With PET-OMat-S (machine-learned potential), we obtain for ordered Zr₀.₅Ti₀.₅N (space group P6̄m2) a volume of the unit cell of 43.64 Å³, a number of atoms in the cell of 4 and a volume per atom of 10.91 Å³. Calculations on GaAlB₂As₄ (space group Amm2) with hybrid DFT (HSE06) yield a volume of the unit cell of 287.7 Å³ and a number of formula units Z of 2. With DFT (PBEsol), we obtain for GaAl3BP5 (space group R3m) a volume of the unit cell (hexagonal axes, Z = 3) of 558.3 Å³. With DFT (r2SCAN), we obtain for KAlSnO₄ (space group I4̄) a volume of the unit cell of 247.1 Å³, a number of formula units Z of 2 and a volume per atom of 17.65 Å³. With DFT (PBEsol), we obtain for rock-salt AgCl (space group Fm-3m) a volume of the unit cell of 160.3 Å³ and a number of atoms in the cell of 8. Calculations on Ba₂CaSeO₆ (space group Fm3̄m) with DFT (PBEsol) yield a volume of the unit cell of 542.8 Å³ and a number of atoms in the cell of 40. With DFT (r2SCAN), we obtain for K₂NpO₄ (space group I4/mmm) a volume of the unit cell (14 atoms) of 243.6 Å³ and a volume per atom of 17.40 Å³. Calculations on Ge₄TeSe₃ (space group R3m) with DFT-LDA yield a volume of the unit cell (hexagonal axes) of 545.9 Å³, a number of formula units Z of 3 and a volume per atom of 22.74 Å³. With BEEF-vdW, we obtain for Mo3Pt2Cu3 (space group P-4m2) a volume of the unit cell (8 atoms) of 116.7 Å³ and a volume per atom of 14.59 Å³. With DFT (r2SCAN), we obtain for LaYZn2Ga2 (space group P3m1) a volume of the unit cell (6 atoms) of 129.4 Å³ and a volume per atom of 21.56 Å³. With rev-vdW-DF2, we obtain for GaTe (space group R3̄m) a volume of the unit cell (hexagonal axes) of 368.0 Å³ and a number of formula units Z of 6. Calculations on NaSr₂OsS₆ (space group Fm3̄m) with DFT (PBEsol) yield a volume of the unit cell of 880.8 Å³, a number of formula units Z of 4 and a volume per atom of 22.02 Å³. Calculations on Ti2RuCu (space group P4/mmm) with r2SCAN+D3(BJ) yield a volume of the unit cell of 56.31 Å³, a number of atoms in the cell of 4 and a volume per atom of 14.08 Å³. Calculations on BaAu2ThO4 (space group C2/m) with hybrid DFT (HSE06) yield a volume of the unit cell of 330.2 Å³ and a number of formula units Z of 2. With DFT (PBEsol), we obtain for Mo₂Ir₃Au₃ (space group Pmmn) a volume of the unit cell (16 atoms) of 246.3 Å³. Calculations on Y₂Ga₂I (space group P6₃/mmc) with r2SCAN+rVV10 yield a volume of the unit cell (Z = 2) of 243.5 Å³. Calculations on Y₂Tc₃NiSi₄ (space group P4̄m2) with r2SCAN+rVV10 yield a volume of the unit cell (10 atoms) of 163.5 Å³. Calculations on Ba₂Al₂O₅ (space group Pbca) with hybrid DFT (HSE06) yield a volume of the unit cell (72 atoms) of 1107 Å³. With DFT (r2SCAN), we obtain for NdPt (space group Pnma) a volume of the unit cell of 192.4 Å³ and a number of formula units Z of 4. With MACE-MPA-0 (machine-learned potential), we obtain for CuRu₄Ni₃ (space group P2/m) a volume of the unit cell (Z = 1) of 101.9 Å³. With r2SCAN+U, we obtain for Sr₇Cu₁₆ZnO₂₄ (space group Pmm2) a volume of the unit cell (Z = 1) of 620.6 Å³. Calculations on Sc₂Ni₃B₆ (space group Cmmm) with DFT (r2SCAN) yield a volume of the unit cell of 210.8 Å³, a number of atoms in the cell of 22 and a volume per atom of 9.580 Å³. Calculations on ordered In₀.₈Ga₀.₂N (space group R3m) with DFT (PBEsol) yield a volume of the unit cell (hexagonal axes) of 440.1 Å³, a number of atoms in the cell of 30 and a volume per atom of 14.67 Å³. With r2SCAN+SOC, we obtain for TiIr₅ (space group Cmmm) a volume of the unit cell (Z = 2) of 171.4 Å³.